Calculated properties

## Al₀.₁₂₅Ga₀.₈₇₅As₀.₅₆₂₅Sb₀.₄₃₇₅/In₀.₄₃₇₅Al₀.₁₈₇₅Ga₀.₃₇₅As grown on InP(001)
HSE06 + SOC results
conduction-band offset (In₀.₄₃₇₅Al₀.₁₈₇₅Ga₀.₃₇₅As minus Al₀.₁₂₅Ga₀.₈₇₅As₀.₅₆₂₅Sb₀.₄₃₇₅): -0.320 eV
valence-band offset (Al₀.₁₂₅Ga₀.₈₇₅As₀.₅₆₂₅Sb₀.₄₃₇₅ minus In₀.₄₃₇₅Al₀.₁₈₇₅Ga₀.₃₇₅As): 0.395 eV
calculated band gap of Al₀.₁₂₅Ga₀.₈₇₅As₀.₅₆₂₅Sb₀.₄₃₇₅: 0.843 eV
calculated band gap of In₀.₄₃₇₅Al₀.₁₈₇₅Ga₀.₃₇₅As: 0.918 eV